Q: What does PBEsol+D3 give for CSe2 (carbon diselenide) (P4_2/mnm)?
A: The electron effective mass is 0.76 electron masses.

Task: estimate the r2SCAN result for CrAl3 (Pm-3m).
Answer: magnetisation 0.57 T and spin polarisation at Fermi level 4 %